First-principles data

ZrNbB4 (Pmma), 2 + 2 superlattice | SCAN | volume per atom: 9.8 Å³ per atom
BaMg$_2$Sn$_2$Sr (P-3m1) | r2SCAN meta-GGA | plasma frequency ω$_p$: 1.53 eV | Fermi velocity v$_F$ (rms): 5.41 ×10⁵ m/s | ρ$_{0λ}$ product: 120 ×10⁻¹⁶ Ω m² | plasma frequency along the direction where it is lowest: 1.42 eV | maximum plasma energy ħω_p: 1.71 eV | ρ$_{0λ}$ along the best axis: 108 ×10⁻¹⁶ Ω m²
amorphous Ge41As28S31 | r²SCAN with HSE06's shift (remark: a learned potential made the glass) | n at 1550 nm: 3.926
GaS (gallium(II) sulfide) (R-3m), sheared by +3.38% between the [1-100] and [0001] axes | DFT-LDA | total energy per atom referenced to zero strain: 0.769 meV/atom | shear stress τ: 0.321 GPa
Se$_5$Te$_2$Zn$_7$ (R3m) | Stillinger-Weber (force field) | volume per atom: 24.5 Å³ per atom
Ga$_3$Rh$_2$Ru (P4/mmm) | MACE-MPA-0 (machine-learned potential) | volume per atom: 14.0 Å³ per atom
TiNi (nitinol) (P31m) | r2SCAN meta-GGA | modulus of rigidity: 40.5 GPa | Young's modulus E: 112 GPa; vs measured: TiNi (austenite, Pm-3m): Young's modulus 83 GPa; TiNi (phase not stated): shear modulus 27 GPa (parent (austenite) phase)
KAg (R-3m) | r²SCAN+rVV10 | energy of exfoliation: 12.2 meV/Å^2
Ba$_3$Bi$_4$Pd$_4$ (Pmmm) | r²SCAN+rVV10 | unscreened Drude ħω_p: 3.26 eV | lowest of the three principal unscreened plasma energies: 2.96 eV | position of the lowest plasmon resonance: 11.05 eV | solar absorptance α$_s$ (opaque): 56 % | visible light transmission (VLT) through a 10 nm film: 39 % | spectral extent of optical hyperbolicity: 0.00 eV
As$_2$Cu$_3$Fr$_3$ (R-3m) | r²SCAN+rVV10 | m*$_{DOS}$ (electrons): 1.3 m_e | 300 K effective density of conduction-band states N$_C$: 3.5e+19 cm⁻³ | energy separation between the two lowest conduction bands: 0.00 eV | m$_h$*: 1.2 m_e | m$_{dh}$*: 2.8 m_e | effective valence band density of states (300 K): 1.2e+20 cm⁻³
Tl2SrSnCl6 (R3) | r²SCAN+rVV10 | electron occupation of the 3p subshell per chlorine atom: 5.6 | occupied Cl 3p band center relative to the valence band maximum: -2.28 eV
BCuSe$_2$ (C2/m), I$_\text{Se}$ center (3-fold site), 1 of 16 replaced | r2SCAN meta-GGA | a-axis length: 10.13 Å | lattice constant b: 7.370 Å | unit-cell parameter c: 4.083 Å | average nearest-neighbor distance at the doped site: 2.324 Å | relative change in volume per atom: 2.069 %